Calculated properties

MoP in P63/mmc, +1% biaxial strain in the (0001) plane / r²SCAN / lowest zone-center optical phonon frequency (negative if imaginary) 166.0 1/cm